| Formula | Space group | Functional | Result |
|---|---|---|---|
| C4H14N12O2 | P21/c | r2SCAN+rVV10 shifted to the HSE06 gap | refractive index at 589 nm (at 39° from a) 1.70; refractive index at 589 nm (along b) 1.71; refractive index at 589 nm (at 49° from c) 2.03 |
| Sc₃Co | Immm, orthorhombic | DFT-r2SCAN | permittivity at 633 nm (ε1) 2.1; permittivity at 633 nm (ε2) 18 |